First-principles data

r2SCAN meta-GGA run on Ru-Rh-Ni-Al compound Ru2RhNiAl4 [Pmm2, No. 25], uniaxial [100] strain of -3% finished: electron-phonon coupling strength λ = 0.097, electronic MFP λe (T = 300 K) = 37.97 nm
DFT (PBEsol) run on VWCN [Pmn21] (remark: doubtful) finished: electron-phonon coupling strength λ = 0.097, electronic MFP λe (T = 300 K) = 24.57 nm